DFT results

compound, symmetry, system, functional, remark, highest phonon wavenumber at q = 0 (without LO–TO splitting) [cm⁻¹]
titanium palladium nickel silicide TiPdNiSi, F-43m, -, MACE-MPA-0 (machine-learned potential), without LO-TO splitting, 252
lead(II) metavanadate, C2/m, -, r²SCAN+rVV10, without LO-TO splitting, 1009
intermetallic Pd2AuIn4, C2/m, shear strain of +1.5% between the [010] and [001] directions, GGA-PBEsol, "doubtful: the k-mesh, or the interpolation on it, may be too coarse; without LO-TO splitting", 168
indium tin sulfide In2SnS4, Cmcm, -, r²SCAN, has imaginary modes; without LO-TO splitting, 308